First-principles data

CuAuO₂ [No. 166] by PET-OMat-S (machine-learned potential) → conventional cell volume (hexagonal axes, Z = 3) 175.4 Å³
Pb2GaBiO6 [P4/mmm] by DFT (PBEsol) → conventional cell volume (Z = 1) 134.8 Å³